Calculated properties

Formula  Symmetry  Case  Theory  Sommerfeld coefficient [mJ/(mol K²)]
RuCo2CuAl4  I4/mmm  (100) surface, 5.9 Å film  PBEsol+DMFT  29.040
orthorhombic TaZr₃Co₄  Pmmm, no. 47  -  PBEsol+DMFT  32.680